Cu4Fr5O9 (space group Immm) | DFT (r2SCAN) | unit-cell volume 854.6 Å³ | number of atoms in the cell 36 | volume per atom 23.74 Å³
Cu3Ga2LaO6 (space group C2/m) | DFT (r2SCAN) | unit cell volume 310.2 Å³ | number of atoms in the cell 24 | volume per atom 12.93 Å³
cubic double perovskite barium magnesium tungstate | DFT (r2SCAN) | unit cell volume 533.6 Å³ | number of atoms in the cell 40 | volume per atom 13.34 Å³
BiF4Fr2H2K (space group I4/mmm) | MS-PBEl | unit-cell volume (Z = 2) 482.9 Å³ | volume per atom 24.15 Å³
BaCaMo2O8 (space group C2/c) | hybrid DFT (HSE06) | unit cell volume 1816 Å³ | number of formula units Z 8
Se5SnSr2 (space group P21212) | BEEF-vdW | volume of the conventional unit cell (Z = 8) 1844 Å³
BaInIrSn (space group R3m) | DFT (r2SCAN) | unit cell volume (hexagonal axes, 12 atoms) 340.6 Å³
SrBaF4 (space group P4/mmm) | WC | cell volume 106.2 Å³ | number of formula units Z 1
Ge2HfNi4Si2Zr2 (space group Immm) | PET-OMat-S (machine-learned potential) | cell volume V (22 atoms) 322.9 Å³
Ca2Fe2LaNaO9Te (space group P21) | DFT (r2SCAN) | conventional cell volume (32 atoms) 448.6 Å³
AgF6Te (space group Fm-3m) | DFT (r2SCAN) | volume of the conventional unit cell 636.4 Å³ | number of atoms in the cell 32
OPb3Sn (space group Pm-3m) | SevenNet-0 (machine-learned potential) | unit-cell volume (5 atoms) 136.3 Å³
GeO6Sb3 (space group P21) | r2SCAN+rVV10 | volume of the unit cell (Z = 4) 624.4 Å³
Na2PbTc (space group P4/mmm) | DFT (r2SCAN) | volume of the unit cell (Z = 3) 303.0 Å³
Mo3ReS8 (space group Pm) | GFN1-xTB (tight binding) (remark: doubtful: it relaxed to a cell whose proportions differ from the given one's by over 8%) | cell volume V (Z = 1) 210.3 Å³ | volume per atom 17.52 Å³
Ta4NiP (space group I422) | DFT (r2SCAN) | unit cell volume 184.8 Å³ | number of formula units Z 2 | volume per atom 15.40 Å³
Pb3Se2Te2Zn (space group R3m) | DFT-PBEsol | unit cell volume (hexagonal axes, 24 atoms) 677.3 Å³
CoN2O8Sr2 (space group C2/m) | PET-OMat-S (machine-learned potential) | cell volume 348.8 Å³ | number of atoms in the cell 26
BrCl3Tl4 (space group Im-3m) | r2SCAN+rVV10 | unit-cell volume 451.4 Å³ | number of formula units Z 2
Cd3Te4Zn (space group P-43m) | r2SCAN+rVV10 | cell volume V 263.0 Å³ | number of formula units Z 1
Al2CuTi (space group P-6m2) | PET-MAD-S 1.6 (machine-learned potential) | cell volume 58.86 Å³ | number of atoms in the cell 4 | volume per atom 14.72 Å³
orthorhombic silicon phosphide (space group Cmc21) | optB86b-vdW | unit cell volume (Z = 24) 986.4 Å³
Ag2GeTe3 (space group Cmc21) | DFT (r2SCAN) | conventional cell volume (Z = 4) 751.9 Å³
NbS2Cl2 (space group C2/m) | PET-MAD-S 1.6+D3(BJ) (machine-learned potential) | conventional cell volume (20 atoms) 429.5 Å³